Formula, Space group, System, Theory, Remark, Result
orthorhombic HfTiNb₆, Cmmm, -, DFT-HSE06, -, formation energy 0.10 eV per atom
orthorhombic SrGdCuTe₂Se, Cmcm, -, r2SCAN+rVV10, -, energy above hull 6 meV/atom; cohesive energy 4.54 eV/atom; density 6.47 g/cm³; formation energy with spin-orbit coupling -1.523 eV/atom
Y10Sn3As3, P-62m, -, DFT-r2SCAN, -, mean interband ε2 from 800 to 2500 nm 19
orthorhombic YPtNi, Imma, -, DFT-HSE06, -, lowest optical phonon at the zone centre (negative if imaginary) 60.59 cm⁻¹
hexagonal Sc₃Zr₃FeTe₂, P6̄2m, -, DFT-r2SCAN, -, "electrons per atom (filled shells, Sc 3d) 1.9; band centre from the Fermi level (filled shells, Sc 3d) -1.57 eV; electrons per atom (filled shells, Zr 4d) 3.2; band centre from the Fermi level (filled shells, Zr 4d) -1.60 eV; electrons per atom (filled shells, Fe 3d) 6.8; band centre from the Fermi level (filled shells, Fe 3d) -2.31 eV"
orthorhombic Ca₂TaN₃, Cmc2₁, -, DFT-r2SCAN, -, bulk over shear modulus 2.34; longitudinal sound speed 5.38 km/s; transverse sound speed 2.80 km/s; mean sound speed 3.14 km/s; Debye temperature 369 K; minimum lattice thermal conductivity 0.95 W/(m K)
monoclinic MgZn₃S₃Se, Cm, -, DFT-r2SCAN, -, static dielectric constant 8.2
tetragonal Ta₂NbFe₄Al, P4/mmm, -, r2SCAN+Gutzwiller, -, "mass enhancement by the Gutzwiller approximation 1.18; root-mean-square local moment along one axis by the Gutzwiller approximation, on the most magnetic site 1.68 μB"
tetragonal palladium sulfide, -, S-site F, DFT-HSE06, further charges may be stable, transition level above valence band (+1/0) 0.83 eV; transition level below conduction band (+1/0) 0.02 eV
tetragonal SrTe₂, I4/mcm, -, DFT-HSE06, -, calculated least direct gap 2.07 eV
Ag3Au3Zn10, P-62m, -, DFT-r2SCAN, -, field gradient Vzz (Ag) -2.41 ×10²¹ V/m²
monoclinic WO(SO₄)₂, P2₁/c, -, r2SCAN+rVV10 and r2SCAN, -, electron Frohlich coupling 7.54; hole Frohlich coupling 8.09; mean longitudinal polar phonon 66 meV